Computed values

[LDA (VWN)] trigonal Li3Lu2ScTe6 (space group #162) (remark: doubtful: it includes the strain energy of another functional's geometry): ΔE_mix vs. P-3m1 LiLuTe2 and P-3m1 LiScTe2 = 2.557 meV/atom